1. Au4Nb (I4/m, #87): HSEsol conventional cell volume (10 atoms) 168.2 Å³, volume per atom 16.82 Å³
2. RhTiAs (P-62m, #189): r2SCAN+rVV10 unit cell volume (Z = 3) 134.0 Å³
3. Na6H2ClF3 (Cm, #8): GGA-PBEsol unit-cell volume (24 atoms) 348.3 Å³
4. TaHf2C3 (Immm, #71): PET-OMat-S (machine-learned potential) unit-cell volume (Z = 2) 144.4 Å³, volume per atom 12.03 Å³
5. PbGa2Br6 (R3, #146): PET-OMat-S+D3(BJ) (machine-learned potential) conventional cell volume (hexagonal axes) 897.9 Å³, number of atoms in the cell 27
6. TlGe2SbSe6 (P1, #1): r2SCAN+rVV10 volume of the conventional unit cell 288.8 Å³, number of atoms in the cell 10
7. Cu2SrSe4 (I41/a, #88): PBEsol+D3(BJ) cell volume V 639.2 Å³, number of formula units Z 4
8. Eu6AsO12 (R-3, #148): r²SCAN volume of the unit cell (hexagonal axes) 786.0 Å³, number of atoms in the cell 57, volume per atom 13.79 Å³
9. Zn2CdSe3 (Cc, #9): r2SCAN+rVV10 unit cell volume (Z = 4) 582.5 Å³
10. AlZnAsSe (R3m, #160): r²SCAN cell volume V (hexagonal axes) 273.2 Å³, number of formula units Z 3, volume per atom 22.77 Å³
11. VHf2N3 (I4/mmm, #139): GGA-PBE (remark: doubtful) unit cell volume (Z = 2) 132.5 Å³
12. Ni5Cr (P4/mmm, #123): r²SCAN conventional cell volume 63.74 Å³, number of formula units Z 1
13. bcc V: WC volume of the unit cell 25.95 Å³, number of atoms in the cell 2
14. Zr3Ti5Mo (P-62m): r²SCAN unit cell volume (9 atoms) 173.9 Å³
15. NiSi (Pmmn): MACE-MPA-0 (machine-learned potential) (remark: doubtful: it relaxed to a cell whose proportions differ from the given one's by over 8%) cell volume (4 atoms) 46.13 Å³
16. cinnabar-type HgSe (P3221, #154): HSE06+D3 volume of the conventional unit cell (6 atoms) 149.9 Å³